Simulation summary

According to r²SCAN+rVV10, the (0001) surface of Ba2Cu3 (R-3m) has a surface energy of 0.3 J/m².

According to r²SCAN+rVV10, CoTa<sub>2</sub>Se<sub>6</sub> (P-1, #2) has a calculated layer band gap of 0.00 eV.

At the DFT (r2SCAN) level, Th<sub>2</sub>Au<sub>3</sub>Ga (Pmm2, #25) shows a formation energy of -0.8 eV per atom.

At the r²SCAN + spin-orbit coupling level, electrons in YTaO4 (P21/c) shows a Seebeck coefficient at 900 K (doping 1e+18 per cm³) of -802 μV/K, a Seebeck coefficient at 900 K (doping 1e+19 per cm³) of -604 μV/K, a Seebeck coefficient at 900 K (doping 1e+20 per cm³) of -405 μV/K and a Seebeck coefficient at 900 K (doping 1e+21 per cm³) of -208 μV/K.

According to DFT (LDA), kesterite-type Cu<sub>2</sub>ZnGeSe<sub>4</sub> has a formation energy of -0.3 eV per atom.

At the hybrid DFT (HSE06) level, the Sb 3d5/2 core level of Nb5GaSb2 (I4/mcm) shows a binding energy from the Fermi level of 525.60 eV.

According to DFT (r2SCAN), PbCd<sub>2</sub>ZnSe<sub>4</sub> (Cm, #8) has a hole mass (harmonic mean over directions) of 0.476 m_e.

According to DFT (PBEsol), tetragonal CsZn4P2As (P4/mmm) has an elastic constant C44 of 21.59 GPa, a Poisson's ratio (Hill average) of 0.243, a longitudinal speed of sound in a polycrystal of 3.813 km/s, a transverse speed of sound in a polycrystal of 2.223 km/s and an elastic Debye temperature of 264.6 K.